DFT results

## tetragonal Mo<sub>5</sub>Si<sub>3</sub>(110) covered by hexagonal CuS(0001)
r2SCAN+rVV10 results
interface separation energy: 2.82 J m⁻²
shortest distance across the interface: 2.27 Å
contact potential difference Φ(CuS) − Φ(Mo<sub>5</sub>Si<sub>3</sub>): -0.71 eV

## P63/mcm Zr5Al3C(10-10) on Pa-3 CuS2(110)
r2SCAN+rVV10 results
interface separation energy: 4.14 J m⁻²
shortest distance across the interface: 2.29 Å
contact potential difference Φ(Zr<sub>5</sub>Al<sub>3</sub>C) − Φ(CuS<sub>2</sub>): -0.757 eV

## cubic BAs(110) covered by cubic ZnGa<sub>2</sub>O<sub>4</sub>(110)
r2SCAN+rVV10 results
interface separation energy: 1.89 J m⁻²
shortest distance across the interface: 1.41 Å
dipole-induced potential shift at the interface: -0.23 eV

## kesterite Cu<sub>2</sub>ZnSnS<sub>4</sub>(001) covered by orthorhombic Ta<sub>3</sub>I<sub>7</sub>(001), coincidence cell 2
r2SCAN+rVV10 results
interface separation energy: 0.252 J m⁻²
shortest distance across the interface: 2.58 Å
dipole-induced potential shift at the interface: -0.538 eV